DFT results

compound, space group, system, method, remark, result
Mn2ZrSnO6, R3, -, r2SCAN+U, -, distance to the convex hull 28 meV/atom; calculated density 5.73 g/cm³; formation energy E_f calculated with spin–orbit coupling (SOC) -2.514 eV atom⁻¹
Sc5Pd2As, I4/mcm, -, r2SCAN, -, interband part of Im ε(ω) at a photon energy of 3 eV 8.6; interband part of Im ε(ω) at a photon energy of 5 eV 8.6
Mg3Ru2In5, C2/m, no spin, r2SCAN, -, calculated density 5.91 g/cm³; E_coh 3.10 eV atom⁻¹; total density of states (TDOS) at E_F 0.375 per eV per atom
melt-quenched amorphous MgO-doped HfO2 (22 mol% MgO), -, -, r2SCAN+rVV10, a learned potential made the glass; this method failed its lab check; its conductivities tend to be low, κ_AF(300 K) 0.856 W m⁻¹ K⁻¹; α(300 K) 0.328 mm²/s